Calculated properties

1. InMg5 (R3): r2SCAN unit cell volume (hexagonal axes) 1257 Å³, number of formula units Z 9
2. Zn6Pt3Ba2 (P-62m): PET-MAD-S 1.6 (machine-learned potential) unit cell volume (11 atoms) 232.8 Å³